Crystal, Symmetry, Case, Functional, Vacancy-induced change in total magnetic moment [μ_B]
Cd2Be3Se4S, Cmc21, v_Cd⁰ center, r2SCAN+rVV10, 1.72
silver ruthenium oxide (Ag2Ru2O7), Fd-3m, v_O⁰ center, r²SCAN, 0.63